First-principles data

Within SCAN+rVV10, MnAg2AuS4 (I-42m, No. 121) (+1% equibiaxial strain in (001)) is found to have a density of states within about 0.2 eV of the Fermi level of 0.480 states/eV per atom, a spin polarisation near the Fermi level of 49.60 % and a largest spin moment on one atom of 3.159 μB.

HfPd7 (Fm-3m, No. 225) was studied in revTPSS, where its density of states within about 0.2 eV of the Fermi level equals 0.906 states/eV per atom.

Within PBEsol, Zn5SSe3Te (R3m, No. 160) is found to have a density of states within about 0.2 eV of the Fermi level of 0.183 states/eV per atom.

CoNi2Sn4(001) surface (C2/m, No. 12) (t_film = 10.0 Å) was studied in PBEsol, where its density of states within about 0.2 eV of the Fermi level equals 0.583 states/eV per atom.

Within r²SCAN, PdSbAs (Pmn21, No. 31) (-0.8% equibiaxial strain in (001)) is found to have a density of states within about 0.2 eV of the Fermi level of 0.378 states/eV per atom, an energy relative to the unstrained cell of 1.781 meV/atom and a mean in-plane stress, positive in tension of -1.658 GPa.

The (10-10) surface of MgZr6Bi2 (P-62m) (6.7 Å film) was studied in PBEsol, where its density of states within about 0.2 eV of the Fermi level equals 1.559 states/eV per atom.

Within BLYP, CaLa2InN (P4/mmm, No. 123) (lattice fixed to that of SrLa2InN) is found to have a density of states within about 0.2 eV of the Fermi level of 0.521 states/eV per atom.

Within OFR2, A15 V3Au (remark: doubtful: the average over energy may be far from the value at the Fermi level itself, and can even change the other way) is found to have a density of states within about 0.2 eV of the Fermi level of 1.701 states/eV per atom.

Hf2Nb3Te4 (Cm) (+1.2% shear strain between [001] and [010]) was studied in HISS, where its density of states within about 0.2 eV of the Fermi level equals 0.297 states/eV per atom.

ScZr3 (Pmm2) was studied in sX-LDA (remark: doubtful: the average over energy may be far from the value at the Fermi level itself, and can even change the other way), where its density of states within about 0.2 eV of the Fermi level equals 0.708 states/eV per atom and its mean Fermi velocity equals 3.101 10⁵ m/s.

Ba3Sr2In4(10-11) surface (P-3m1, No. 164) (t_film = 4.6 Å) was studied in HSE06 (remark: doubtful: the average over energy may be far from the value at the Fermi level itself, and can even change the other way), where its density of states within about 0.2 eV of the Fermi level equals 0.635 states/eV per atom.

NiCuAl2 (P4/mmm, No. 123) was studied in LAK, where its density of states within about 0.2 eV of the Fermi level equals 0.229 states/eV per atom and its mean Fermi velocity equals 9.078 10⁵ m/s.

Ca2NiN2 (C2/m) (+1% uniaxial strain along [010]) was studied in r2SCAN+rVV10, where its density of states within about 0.2 eV of the Fermi level equals 0.249 states/eV per atom, its energy relative to the unstrained cell equals 0.851 meV/atom and its uniaxial stress, positive in tension equals 1.833 GPa.

Within HSEsol+SOC, the (100) surface of MgHfZn (P4/nmm) (8.0 Å film) is found to have a density of states within about 0.2 eV of the Fermi level of 0.463 states/eV per atom.

ZrCoGa (P-62m, No. 189) was studied in r²SCAN, where its density of states within about 0.2 eV of the Fermi level equals 0.655 states/eV per atom.

WTi3N4 (Cmm2, No. 35) was studied in r²SCAN, where its density of states within about 0.2 eV of the Fermi level equals 0.426 states/eV per atom.